Computed values

Calculations on Sr₂Bi₂O₇ (Imma) with r²SCAN+rVV10 yield a total spin moment per formula unit of 0.00 μB.
Calculations on Zr4In2N (I41/amd) with r2SCAN yield a total magnetic moment of 0.00 μB per formula unit.
Calculations on LiIrTe (P63/mmc) with r²SCAN+rVV10 yield a magnetic moment of 0.00 μB per formula unit.
With PBEsol, we obtain for ε-Fe₃N a magnetic moment of 5.82 μB/formula unit.
With v2-sregTM, we obtain for VSn₂TaTe₂Se₆ (Pm) (remark: another spin order may be lower) a magnetic moment of 1.19 μB per formula unit.
Calculations on Cr5Rh6Sn (Immm) with r2SCAN yield a total spin moment of 0.00 μB/formula unit.
Calculations on Ni4GaO8 (I-4m2) with r2SCAN yield a magnetic moment of 3.00 μB per formula unit.
Calculations on Tl₄PbO₃ (Cm) with rev-vdW-DF2 yield a magnetic moment per formula unit of 0.00 μB.
Calculations on NaTe₃ (P3̄c1) with r2SCAN yield a total magnetic moment per formula unit of 0.00 μB.
Calculations on Sm₂RhAu (Fm3̄m) with PBE (remark: 4f moments left out) yield a total magnetic moment of 0.00 μB/formula unit.
With r2SCAN, we obtain for AuGe (P6₃/mmc) a total spin moment of 0.00 μB/formula unit.
With PBE, we obtain for Ta₂OsIrGe₂ (P4̄m2) a total magnetic moment of 0.00 μB/formula unit.
With HSEsol, we obtain for Ti₇VO₈(SO₄)₈ (P1) (remark: the magnetic order is undecided) a total magnetic moment per formula unit of 1.00 μB.
With r2SCAN, we obtain for Pd₄ZnIn₃ (P4/mmm) a net magnetic moment of 0.00 μB per formula unit.
With vdW-DF3-opt2, we obtain for β-ZrNI a magnetic moment of 0.00 μB per formula unit.
With r2SCAN, we obtain for Sc₂Se₂S (C2/m) a magnetic moment of 0.00 μB per formula unit.
Calculations on FeV₃O₈ (P1) with r²SCAN+U yield a total magnetic moment of 3.0 μB per formula unit.
With r²SCAN+rVV10, we obtain for Mg₈Zn₃SnTe₁₂ (P1) a magnetic moment of 0.00 μB/formula unit.
Calculations on Ga₂Ge₂O₄(CO₃)₂(O₂) (C2) with r²SCAN+rVV10 yield a total magnetic moment per formula unit of 0.00 μB.
With PBE, we obtain for RuFe (Cmmm) (remark: another spin order may be lower) a net moment of 3.31 μB/formula unit.
With HSE06, we obtain for CoIr₅ (P4/mmm) (remark: another spin order may be lower) a net moment of 1.94 μB/formula unit.
With r2SCAN, we obtain for Mn₆InGaC₂ (Fm3̄m) (remark: another spin order may be lower) a magnetic moment of 19.63 μB/formula unit.
With r²SCAN+rVV10, we obtain for Li₄Pd₂SnGe (R3m) a net magnetic moment of 0.00 μB/formula unit.
Calculations on CuAlTe₂ (P4̄m2) with r²SCAN+rVV10 yield a total spin moment of 0.00 μB per formula unit.